According to r²SCAN, Ti3Sn (space group #139) has a cell volume of 145.4 Å³ and a number of formula units Z of 2. According to r²SCAN, TbNi2Sb2 (space group P4/nmm) has a cell volume (Z = 2) of 191.8 Å³ and a volume per atom of 19.18 Å³. According to r²SCAN, Ca2Mn3O8 (space group #12) has a cell volume (26 atoms) of 297.7 Å³ and a volume per atom of 11.45 Å³. At the GGA-PBEsol level, Hf5ZrS3 (space group #146) shows a cell volume (hexagonal axes, Z = 3) of 511.1 Å³.